Calculated properties

formula, symmetry, functional, direct absorption onset at α = 1 μm⁻¹ [eV], theoretical E_onset − Eg [eV], direct absorption onset at α = 10 μm⁻¹ [eV], coefficient of direct absorption for 589 nm light [per μm], ideal PCE at 0.5 μm absorber thickness (direct transitions only) [%]
LiAlP2S6, C2/c, r2SCAN+rVV10 shifted to the HSE06 gap, 4.00, 0.31, 4.38, 0.00, 0.0